compound; space group; functional; remark; result
orthorhombic Y₃Au₂In₉ intermetallic; Immm; r2SCAN meta-GGA; -; unit-cell volume (28 atoms) 674.0 Å³
NiCu2; I4/mmm; MEAM (force field); -; unit-cell volume (Z = 2) 68.96 Å³
Ag3TaSe4; I-42m; vdW-DF-cx; -; "unit-cell volume (Z = 2) 377.6 Å³; volume per atom 23.60 Å³"
monoclinic Ca₃Ag₄In₂ intermetallic; C2/m; r2SCAN meta-GGA; -; "unit-cell volume 441.4 Å³; number of formula units Z 2"
tetragonal MoRhCo₆ intermetallic; P4/mmm; OFR2; -; "unit-cell volume (Z = 1) 89.80 Å³; volume per atom 11.22 Å³"
AlTaO4; I-4m2; DFT (PBE); -; unit-cell volume (Z = 2) 139.4 Å³
Ce2Fe2O3S2; I4/mmm; r2SCAN meta-GGA; doubtful; "unit-cell volume 275.2 Å³; number of formula units Z 2"
orthorhombic Hg₄Te₃Se; Pmn2₁; r2SCAN+rVV10; -; "unit-cell volume (16 atoms) 532.2 Å³; volume per atom 33.26 Å³"